DFT results

AlCs$_{2}$O$_{12}$Te$_{3}$ (#166)
functional: r2SCAN
net μ$_{spin}$ (SOC): 1.00 μB per formula unit

CuHf$_{3}$Zn$_{2}$ (#123)
functional: r2SCAN
net μ$_{spin}$ (SOC): 0.59 μB per formula unit

Fe3Pt6Cu (P21/m)
functional: r2SCAN
net μ$_{spin}$ (SOC): 11.64 μB per formula unit

Ba$_{2}$Sc$_{3}$Sn$_{4}$ (#14)
functional: r2SCAN
net μ$_{spin}$ (SOC): 0.92 μB per formula unit

La$_{4}$Sb$_{2}$Si (#122)
functional: r²SCAN+rVV10
net μ$_{spin}$ (SOC): 1.24 μB per formula unit

Mn$_{2}$O$_{6}$PbSn (#146)
functional: r²SCAN+U
net μ$_{spin}$ (SOC): 8.00 μB per formula unit

PdSc$_{2}$Sn$_{2}$ (#12)
functional: r2SCAN
net μ$_{spin}$ (SOC): 0.33 μB per formula unit

TlCe4S8 (C2/m)
functional: r²SCAN+rVV10
net μ$_{spin}$ (SOC): 0.95 μB per formula unit

AuY$_{3}$ (#62)
functional: r2SCAN
net μ$_{spin}$ (SOC): 0.58 μB per formula unit

NiPtZn (#12)
functional: r2SCAN
net μ$_{spin}$ (SOC): 0.60 μB per formula unit

TaTi$_{2}$W (#74)
functional: r2SCAN
net μ$_{spin}$ (SOC): 1.33 μB per formula unit

Ba$_{5}$Pd$_{2}$Sb (#140)
functional: r2SCAN
net μ$_{spin}$ (SOC): 0.45 μB per formula unit